First-principles data

When tetragonal ScCu2Si2 in I4/mmm, #139 is calculated with the RPA on the bulk modulus (on r²SCAN's orbitals), the random phase approximation (RPA) bulk modulus B is 125.5 GPa. We ran the RPA on the bulk modulus (on r²SCAN's orbitals) on hexagonal Bi2Si3O9 in P63/m, #176 and found that its random phase approximation (RPA) bulk modulus B is 60.3 GPa. We ran the RPA on the bulk modulus (on r²SCAN's orbitals) on orthorhombic magnesium orthovanadate (Mg3V2O8) in Cmce, #64 and found that its random phase approximation (RPA) bulk modulus B is 116 GPa. When Ga2Ti7O6 in C2/m is calculated with the RPA on the bulk modulus (on r²SCAN's orbitals), the random phase approximation (RPA) bulk modulus B is 173 GPa. We ran the RPA on the bulk modulus (on r²SCAN's orbitals) on orthorhombic TiWP2 in Imm2, #44 and found that its random phase approximation (RPA) bulk modulus B is 193 GPa. When tetragonal Mg5Au4Ge in P4/mmm, #123 is calculated with the RPA on the bulk modulus (on r²SCAN's orbitals), the random phase approximation (RPA) bulk modulus B is 82 GPa. We ran the RPA on the bulk modulus (on r²SCAN's orbitals) on trigonal YRh3In2 in P-3m1, #164 and found that its random phase approximation (RPA) bulk modulus B is 145 GPa. When CuAu-type NaBi is calculated with the RPA on the bulk modulus (on PBEsol's orbitals), the random phase approximation (RPA) bulk modulus B is 34 GPa. When hexagonal Sr3AsP2 in P-62m, #189 is calculated with the RPA on the bulk modulus (on r²SCAN's orbitals), the random phase approximation (RPA) bulk modulus B is 46 GPa.